r2SCAN gives monoclinic Ag$_{2}$FeY$_{8}$ (C2/m) a conventional cell volume (22 atoms) of 605.2 Å³.
rev-vdW-DF2 gives monoclinic MoW$_{3}$ (P2/m) a cell volume V of 63.47 Å³ and a number of formula units Z of 1.
PBEsol predicts that Cd3HfRh8 (P3m1) has a unit cell volume of 189.4 Å³, a number of formula units Z of 1 and a volume per atom of 15.78 Å³.
SevenNet-0 (machine-learned potential) predicts that tetragonal C$_{2}$SiSn (P-4m2) has a unit cell volume of 52.84 Å³ and a number of formula units Z of 1.
MACE-MPA-0 (machine-learned potential) gives Nb2CAl MAX phase (P63/mmc) a unit cell volume of 118.3 Å³ and a number of atoms in the cell of 8.
r2SCAN+U+rVV10 predicts that FeWO3F3 (R3) has a conventional cell volume (hexagonal axes) of 304.3 Å³ and a number of formula units Z of 3.
r2SCAN gives rhombohedral C$_{3}$Lu$_{2}$N$_{6}$ (R32) a volume of the conventional unit cell (hexagonal axes, Z = 3) of 500.3 Å³.
r2SCAN+rVV10 predicts that orthorhombic FeI$_{4}$Li$_{2}$ (Pnma) has a unit cell volume of 872.5 Å³, a number of atoms in the cell of 28 and a volume per atom of 31.16 Å³.
r2SCAN predicts that orthorhombic LiO$_{2}$Ti (Pmc2$_{1}$) has a volume of the unit cell (32 atoms) of 290.6 Å³.
r2SCAN+rVV10 predicts that tetragonal SSe$_{4}$Sr$_{5}$ (I4/mmm) has a unit-cell volume of 595.4 Å³ and a number of formula units Z of 2.
PET-MAD-S 1.6 (machine-learned potential) predicts that tetragonal Ag$_{2}$Cu$_{3}$ (I4/mmm) has a cell volume of 138.4 Å³ and a number of formula units Z of 2.
Stillinger-Weber (force field) predicts that cubic ordered ZnTe$_{0.25}$S$_{0.75}$ (P-43m) has a cell volume (8 atoms) of 177.0 Å³.